Calculated properties

Calculations on CsMgRhCl6 in P312 with hybrid DFT (HSE06) yield a computed smallest direct gap of 3.66 eV and a computed fundamental gap including spin–orbit effects of 3.60 eV.
Calculations on Ti4RuCo4Ni in No. 123 with rSCAN (remark: doubtful: it includes the strain energy of another functional's geometry) yield an E_f of -0.30 eV/atom.
Calculations on a hydrogen interstitial in SrTiO3 in No. 99 (in the growth that favours it most) with r²SCAN with HSE06 band edges (remark: By its imaginary polar vibration the perfect crystal would distort at 0 K, and these numbers are for the undistorted form) yield a formation energy (charge +1, Fermi level at VBM) of -1.22 eV and a formation energy (charge 0, Fermi level at VBM) of 2.13 eV.
With DFT (r2SCAN), we obtain for Sc6Mg5Zn in Cmmm a principal component of the electric field gradient at the zinc site of 0.22 ×10²¹ V/m², a Zn-site field-gradient asymmetry parameter of 0.83, a Zn NQCC (absolute value) of 0.640 MHz and a max. NQR freq. (Zn) of 0.174 MHz.
With DFT (r2SCAN), we obtain for the (103) face of BaRh2GaGe in No. 107 (outermost layer Rh, subsurface Ga) an electron work function of 3.53 eV.
With r²SCAN with HSE06 band edges, we obtain for BeZnSi2P4 in I-4 a p-type pinning energy E_pin(p) − E_VBM of 0.09 eV and an n-type Fermi-level limit below the conduction band edge of -0.12 eV.
With DFT (r2SCAN), we obtain for Sr3Zr2Nb2O12 in No. 166 a single-crystal elastic constant C11 of 302 GPa, a single-crystal elastic constant C12 of 113 GPa, a single-crystal elastic constant C13 of 128 GPa, a single-crystal elastic constant C33 of 280 GPa, a single-crystal elastic constant C44 of 124 GPa and a single-crystal elastic constant C14 of 31.9 GPa.
Calculations on ScZr2Al in No. 139 with DFT (PBEsol) (remark: without LO-TO splitting) yield an ω_max(Γ) of 258 cm⁻¹.
With DFT (r2SCAN), we obtain for YGaIrO6 in No. 163 (at 600 K) an upper cut-off frequency enclosing 50% of the integrated spectral thermal conductivity κ(ω) of 65 cm⁻¹ and an upper cut-off frequency enclosing 90% of the integrated spectral thermal conductivity κ(ω) of 139 cm⁻¹.
Calculations on C15H18O3S2 in No. 9 with r²SCAN+rVV10 yield a number of 3p electrons per sulfur atom in filled states of 2.7 and a DOS-weighted average of E − E_VBM over occupied S 3p states of -4.35 eV.
With DFT (r2SCAN), we obtain for Y3Sc2Mg3 in No. 71 a magnetic moment of 0.04 Bohr magnetons per atom.
With DFT (PBEsol), we obtain for ordered Sc2Se2.5S0.5 in No. 6 a directionally averaged hole effective mass (harmonic mean) of 0.327 m₀, an isotropic shear modulus μ (Hill approximation) of 24.60 GPa, a Hill Young's modulus EH of 62.10 GPa, a highest zone-center phonon frequency of the computed cell of 332.8 cm⁻¹, an excess enthalpy over a mechanical mixture of P21/m Sc2Se3 and P21/m Sc2S3 of -0.550 meV/atom and a ν_VRH of 0.262.